Computed values

DFT (r2SCAN) gives CrPt4Cu3 [I4/mmm] an absolute value of the spin moment μ<sub>S</sub> at the Cr site (SOC included) of 2.90 μ_B and a total spin mag. moment incl. SO coupling of 3.14 μB per formula unit.